First-principles data

Calculations on conduction-band electrons in Sn2AgYSe4 in P2/m with HSE06 with spin–orbit coupling yield a thermopower S with 1e+18 carriers/cm³ at 600 K of -583 μV K⁻¹, a thermopower S with 1e+19 carriers/cm³ at 600 K of -390 μV K⁻¹, a thermopower S with 1e+20 carriers/cm³ at 600 K of -224 μV K⁻¹ and a thermopower S with 1e+21 carriers/cm³ at 600 K of -98 μV K⁻¹. Calculations on conduction-band electrons in norsethite BaMgC2O6 in R-3m with r2SCAN with spin–orbit coupling yield a thermopower S with 1e+18 carriers/cm³ at 600 K of -606 μV K⁻¹, a thermopower S with 1e+19 carriers/cm³ at 600 K of -409 μV K⁻¹, a thermopower S with 1e+20 carriers/cm³ at 600 K of -224 μV K⁻¹ and a thermopower S with 1e+21 carriers/cm³ at 600 K of -85 μV K⁻¹.